DFT results

r2SCAN gives Ca₃Mg₂Ni₇ [No. 166] a cell volume per atom of 15.7 A^3/atom.